[r2SCAN+U+rVV10] Cl5 Mg1 Mn1 Tl1 (space group C2/c): magnitude of the Mn spin magnetic moment with spin-orbit coupling = 4.34 μB
[DFT (r2SCAN)] RbK2IrO2 (space group Pnnm): magnitude of the Ir spin magnetic moment with spin-orbit coupling = 0.83 μB, magnitude of the O spin magnetic moment with spin-orbit coupling = 0.27 μB
[r2SCAN+U+rVV10] Cl6 Cs1 Np1 V1 (space group P312): magnitude of the Np spin magnetic moment with spin-orbit coupling = 3.55 μB, magnitude of the V spin magnetic moment with spin-orbit coupling = 2.49 μB
[r2SCAN+U] F6 Mg1 Tl2 V1 (space group Fm-3m): magnitude of the V spin magnetic moment with spin-orbit coupling = 2.30 μB, net spin magnetisation including spin-orbit coupling = 3.00 μB per formula unit
[DFT (r2SCAN)] Cs1 F3 Pu1 (space group C2/m): magnitude of the Pu spin magnetic moment with spin-orbit coupling = 4.53 μB
[DFT (r2SCAN)] Cm4SiS3 (space group I4/mmm): magnitude of the Cm spin magnetic moment with spin-orbit coupling = 6.56 μB
[r2SCAN+rVV10] N1 Sn1 Sr3 (space group Pm-3m): magnitude of the Sn spin magnetic moment with spin-orbit coupling = 0.00 μB, net spin magnetisation including spin-orbit coupling = 0.00 μB per formula unit
[DFT (r2SCAN)] Ir6 Ti5 V1 (space group Immm): magnitude of the V spin magnetic moment with spin-orbit coupling = 1.49 μB
[DFT (r2SCAN)] Au1 Li2 O2 V1 (space group P-3m1): magnitude of the V spin magnetic moment with spin-orbit coupling = 1.50 μB
[r2SCAN+U] Mn1 O6 Te1 Zn2 (space group C2/c): magnitude of the Mn spin magnetic moment with spin-orbit coupling = 4.20 μB
[DFT (r2SCAN)] LiCeAc2S5 (space group Cmc21): magnitude of the Ce spin magnetic moment with spin-orbit coupling = 0.96 μB
[DFT (r2SCAN)] Ce2 Fe1 Pt3 Si4 (space group P-4m2): magnitude of the Ce spin magnetic moment with spin-orbit coupling = 0.81 μB, magnitude of the Fe spin magnetic moment with spin-orbit coupling = 2.52 μB